[DFT (PBEsol)] VNb₈ (space group I4/mmm, #139), -0.8% uniaxial strain along [001]: volume = 17.0 Å³/atom
[the study of adsorption in HSE06 (starting from r2SCAN's structures)] GaCa₃N₃(0001) surface (space group P6₃/m, #176) (remark: at this coverage): adsorption energy of H by HSE06 = -0.27 eV